Computed values

Ta₅Ni in C2/m by r²SCAN => electric field gradient (EFG) V_zz at nickel nuclei -2.73 ×10²¹ V/m², asymmetry parameter η of the Ni EFG tensor 0.64, magnitude of e²qQ/h at the Ni site 10.7 MHz, frequency of the uppermost Ni NQR line 5.69 MHz